Calculated properties

We ran r2SCAN on the yttrium scandium gold nitride Y₂ScAuN in P4/mmm (remark: metallic, and in good metals electrons carry most of the heat) and found that its Pugh ratio (K/G) is 1.58, its longitudinal sound velocity is 5.23 km s⁻¹, its transverse acoustic velocity is 3.07 km s⁻¹, its average elastic wave velocity v_m is 3.40 km s⁻¹, its Debye temperature θ_D is 374 K and its minimum phonon thermal conductivity is 0.86 W m⁻¹ K⁻¹.
We ran r2SCAN on FeAu4 in I4/mmm (remark: metallic, and in good metals electrons carry most of the heat) and found that its Pugh ratio (K/G) is 5.58, its longitudinal sound velocity is 3.34 km s⁻¹, its transverse acoustic velocity is 1.27 km s⁻¹, its average elastic wave velocity v_m is 1.44 km s⁻¹, its Debye temperature θ_D is 168 K and its minimum phonon thermal conductivity is 0.50 W m⁻¹ K⁻¹.
When the yttrium chromium gold carbide Y₂CrAuC in P4/mmm is calculated with r2SCAN (remark: metallic, and in good metals electrons carry most of the heat), the Pugh ratio (K/G) is 1.64, the longitudinal sound velocity is 5.02 km s⁻¹, the transverse acoustic velocity is 2.91 km s⁻¹, the average elastic wave velocity v_m is 3.23 km s⁻¹, the Debye temperature θ_D is 358 K and the minimum phonon thermal conductivity is 0.84 W m⁻¹ K⁻¹.
We ran r2SCAN on MgAg₇Al₄ intermetallic in P-3m1 (remark: metallic, and in good metals electrons carry most of the heat) and found that its Pugh ratio (K/G) is 3.41, its longitudinal sound velocity is 4.34 km s⁻¹, its transverse acoustic velocity is 1.99 km s⁻¹, its average elastic wave velocity v_m is 2.24 km s⁻¹, its Debye temperature θ_D is 262 K and its minimum phonon thermal conductivity is 0.71 W m⁻¹ K⁻¹.
We ran r2SCAN+rVV10 on Y6BiP4 in Cmcm (remark: metallic, and in good metals electrons carry most of the heat) and found that its Pugh ratio (K/G) is 1.65, its longitudinal sound velocity is 5.21 km s⁻¹, its transverse acoustic velocity is 3.02 km s⁻¹, its average elastic wave velocity v_m is 3.35 km s⁻¹, its Debye temperature θ_D is 341 K and its minimum phonon thermal conductivity is 0.73 W m⁻¹ K⁻¹.
We ran r2SCAN on Ag5Au in Amm2 (remark: metallic, and in good metals electrons carry most of the heat) and found that its Pugh ratio (K/G) is 3.81, its longitudinal sound velocity is 3.56 km s⁻¹, its transverse acoustic velocity is 1.57 km s⁻¹, its average elastic wave velocity v_m is 1.77 km s⁻¹, its Debye temperature θ_D is 204 K and its minimum phonon thermal conductivity is 0.56 W m⁻¹ K⁻¹.
When K₂S₇Sb₄ in C2/c is calculated with r2SCAN+rVV10, the Pugh ratio (K/G) is 1.98, the longitudinal sound velocity is 3.19 km s⁻¹, the transverse acoustic velocity is 1.75 km s⁻¹, the average elastic wave velocity v_m is 1.95 km s⁻¹, the Debye temperature θ_D is 194 K and the minimum phonon thermal conductivity is 0.42 W m⁻¹ K⁻¹.
We ran r2SCAN on Nb₅Ga₃ intermetallic in I4/mcm (remark: metallic, and in good metals electrons carry most of the heat) and found that its Pugh ratio (K/G) is 1.79, its longitudinal sound velocity is 6.10 km s⁻¹, its transverse acoustic velocity is 3.45 km s⁻¹, its average elastic wave velocity v_m is 3.84 km s⁻¹, its Debye temperature θ_D is 445 K and its minimum phonon thermal conductivity is 1.1 W m⁻¹ K⁻¹.
When LaNi2Rh3 in P6/mmm is calculated with r2SCAN (remark: metallic, and in good metals electrons carry most of the heat), the Pugh ratio (K/G) is 2.39, the longitudinal sound velocity is 5.30 km s⁻¹, the transverse acoustic velocity is 2.75 km s⁻¹, the average elastic wave velocity v_m is 3.07 km s⁻¹, the Debye temperature θ_D is 363 K and the minimum phonon thermal conductivity is 0.95 W m⁻¹ K⁻¹.
We ran r2SCAN on FeRh₂Ir₈ intermetallic in C2/m (remark: metallic, and in good metals electrons carry most of the heat) and found that its Pugh ratio (K/G) is 1.70, its longitudinal sound velocity is 5.53 km s⁻¹, its transverse acoustic velocity is 3.17 km s⁻¹, its average elastic wave velocity v_m is 3.53 km s⁻¹, its Debye temperature θ_D is 436 K and its minimum phonon thermal conductivity is 1.1 W m⁻¹ K⁻¹.
We ran r2SCAN on Y3MgRhPt2Zn2 in Amm2 (remark: metallic, and in good metals electrons carry most of the heat) and found that its Pugh ratio (K/G) is 2.91, its longitudinal sound velocity is 4.17 km s⁻¹, its transverse acoustic velocity is 2.02 km s⁻¹, its average elastic wave velocity v_m is 2.27 km s⁻¹, its Debye temperature θ_D is 250 K and its minimum phonon thermal conductivity is 0.62 W m⁻¹ K⁻¹.
When the cobalt palladium tantalum sulfide Co₂PdTa₄S₁₂ in C2/m is calculated with r2SCAN+rVV10, the Pugh ratio (K/G) is 2.19, the longitudinal sound velocity is 3.44 km s⁻¹, the transverse acoustic velocity is 1.84 km s⁻¹, the average elastic wave velocity v_m is 2.05 km s⁻¹, the Debye temperature θ_D is 229 K and the minimum phonon thermal conductivity is 0.56 W m⁻¹ K⁻¹.